First-principles data

With r2SCAN, we obtain for monoclinic GaCr<sub>6</sub>ScGe<sub>5</sub> (Pm) a largest spin moment within a sphere of 2.69 μB and a best other order less best altermagnet of -67 meV per magnetic atom.

Calculations on Li2ScPuO6 (R3) with r2SCAN+U yield a largest spin moment within a sphere of 1.25 μB.

With r2SCAN, we obtain for tetragonal Ga<sub>4</sub>Pt<sub>3</sub>MnSr<sub>2</sub> (P-4m2) a largest spin moment within a sphere of 3.87 μB.

With r2SCAN, we obtain for cubic PtYbSb (F-43m) a largest spin moment within a sphere of 0.51 μB.

Calculations on CrCoPt2 (I4/mmm) with r2SCAN yield a largest spin moment within a sphere of 2.97 μB.

Calculations on YFe6Si6 (P6/mmm) with r2SCAN yield a largest spin moment within a sphere of 2.31 μB and a best other order less best altermagnet of -287 meV per magnetic atom.

Calculations on monoclinic GaFe<sub>2</sub>CrN (C2/m) with r2SCAN yield a largest spin moment within a sphere of 2.40 μB.

With r2SCAN+U, we obtain for Ca2Ta2VO8 (C2/c) a largest spin moment within a sphere of 2.22 μB.

Calculations on TlFe2S2 (Cmcm) with r2SCAN yield a largest spin moment within a sphere of 2.94 μB.

With r2SCAN+U, we obtain for Na2InCrO4 (P2/m) a largest spin moment within a sphere of 2.52 μB.

With r2SCAN+rVV10, we obtain for triclinic C<sub>16</sub>H<sub>12</sub>Mn<sub>3</sub>N<sub>2</sub>O<sub>16</sub> (P-1) a largest spin moment within a sphere of 4.25 μB.

Calculations on KEuW2O8 (C2/c) with r2SCAN yield a largest spin moment within a sphere of 5.92 μB.

With r2SCAN, we obtain for CrAu5 (Cm) a largest spin moment within a sphere of 3.76 μB.

Calculations on Cs2AgCuF6 (I4/mmm) with r2SCAN+U yield a largest spin moment within a sphere of 0.78 μB.

Calculations on monoclinic Hf<sub>2</sub>CrS<sub>4</sub> (C2/m) with r2SCAN yield a largest spin moment within a sphere of 3.43 μB.

Calculations on monoclinic RuBiO<sub>4</sub> (P2<sub>1</sub>/c) with r2SCAN yield a largest spin moment within a sphere of 1.26 μB and a best other order less best altermagnet of -8.8 meV per magnetic atom.

With r2SCAN+rVV10, we obtain for hexagonal NbS<sub>2</sub> (P-6m2) a largest spin moment within a sphere of 0.43 μB.

With r2SCAN+U, we obtain for ZnFeGe2O6 (P21/c) a largest spin moment within a sphere of 3.45 μB and a best other order less best altermagnet of -5.9 meV per magnetic atom.

With r2SCAN, we obtain for hexagonal NiTi<sub>5</sub>Sb<sub>3</sub> (P6<sub>3</sub>/mcm) a largest spin moment within a sphere of 0.19 μB.

With r2SCAN, we obtain for monoclinic Pa<sub>2</sub>CrZnO<sub>8</sub> (C2/m) a largest spin moment within a sphere of 1.65 μB.

With r2SCAN, we obtain for Cr4AlSiC2 (P-6m2) a largest spin moment within a sphere of 1.31 μB and a best other order less best altermagnet of -120 meV per magnetic atom.

With r2SCAN+rVV10, we obtain for C6H8CoO4 (P2/c) a largest spin moment within a sphere of 2.44 μB and a best other order less best altermagnet of -1.6 meV per magnetic atom.

Calculations on cubic MnCdCs<sub>2</sub>Cl<sub>6</sub> (Fm-3m) with r2SCAN+U+rVV10 yield a largest spin moment within a sphere of 4.48 μB.

With r2SCAN+U+rVV10, we obtain for Cr2O5 (Pmmn) a largest spin moment within a sphere of 0.74 μB, a mean spin splitting in the top 1 eV of filled states of 0.005 eV and a mean spin splitting in the bottom 1 eV of empty states of 0.006 eV.

Calculations on orthorhombic MgCu<sub>2</sub>Tl<sub>3</sub>F<sub>9</sub> (Pmm2) with r2SCAN+U yield a largest spin moment within a sphere of 0.83 μB.

With r2SCAN, we obtain for rhombohedral AlFe<sub>3</sub>C (R-3m) a largest spin moment within a sphere of 2.13 μB.

Calculations on monoclinic Pu<sub>2</sub>LaTl<sub>3</sub>S<sub>6</sub> (C2/m) with r2SCAN+rVV10 yield a largest spin moment within a sphere of 4.71 μB.

Calculations on monoclinic ScPd<sub>2</sub>F<sub>8</sub> (C2/m) with r2SCAN yield a largest spin moment within a sphere of 0.29 μB.

With r2SCAN, we obtain for orthorhombic Fe<sub>2</sub>ScGe<sub>2</sub> (Pbcm) a largest spin moment within a sphere of 2.53 μB and a best other order less best altermagnet of -156 meV per magnetic atom.

With r2SCAN, we obtain for tetragonal Rh<sub>3</sub>Fe (I4/mmm) a largest spin moment within a sphere of 3.37 μB.

With r2SCAN, we obtain for monoclinic MnNbTi<sub>3</sub> (C2/m) a largest spin moment within a sphere of 2.54 μB.

With r2SCAN, we obtain for orthorhombic InCoMg<sub>4</sub> (Immm) a largest spin moment within a sphere of 1.40 μB.